First-principles data

| Compound | Symmetry | Theory | Calculated band gap [eV] | expt. |
|---|---|---|---|---|
| ytterbium monotelluride (YbTe) | Fm3̄m, No. 225 | HSE06 | 1.08 | band gap 2.0 eV |